Calculated properties

Mg4NiO5 (space group C2/m) by HSE → computed electronic band gap 5.27 eV
Ca₅O₆Sr(010) slab (space group #12), d_slab = 10.3 Å by HSE → computed electronic band gap 3.33 eV
Al₄AsSb₃ (space group #115), uniaxial strain ε = +2% along [100] by RS-DDH → computed electronic band gap 1.29 eV
CoPSe (space group #14) by TASK → computed electronic band gap 0.38 eV
CGaNb₂ MAX phase (space group #194) by HISS → computed electronic band gap 0.00 eV
B₆O₁₈Pb₈Zn (space group #148) by HSE → computed electronic band gap 4.01 eV
C₁₆H₁₂FNO₂S (space group #2) by HSE → computed electronic band gap 4.17 eV
N₆NpRb₃Th₂ (space group #12) by HSE → computed electronic band gap 2.12 eV
AlNbO₆Pb₂ (space group #25) by r²SCAN → computed electronic band gap 1.93 eV
K₂Mo₆S₃Se₃ (space group #147) by HSE → computed electronic band gap 0.37 eV
Na3Li3V2F12 (space group R-3c) by HSE → computed electronic band gap 3.65 eV
LaN (space group I4mm) by HSE → computed electronic band gap 0.84 eV